Calculated properties

[r2SCAN] Na₃O₈SnTl₃ (#166): electron mass (in the ab plane) = 0.28 m_e, electron mass (along c) = 0.39 m_e
[r2SCAN] AgAuInPd (#216): interband ε2 (0.5 eV) = 42, interband ε2 (0.75 eV) = 8.9, interband ε2 (1 eV) = 3.5, interband ε2 (1.25 eV) = 1.8, interband ε2 (1.5 eV) = 1.1, interband ε2 (2 eV) = 1.3